Computed values

compound; space group; functional; remark; result
monoclinic Y4Ni2AlGe4; C2/m; r²SCAN; -; "energy above the convex hull 45 meV/atom; energy of cohesion 4.92 eV atom⁻¹; D(EF) 0.32 per eV per atom; band-structure Sommerfeld coefficient γ_band 8.4 mJ/(mol K²); density 6.18 g cm⁻³"
a-As18Ge16P7Se59; -; r2SCAN+rVV10; a learned potential made the glass; "vibrational entropy at 300 K 4.75 k_B per atom; zero-point energy per atom 29.4 meV/atom"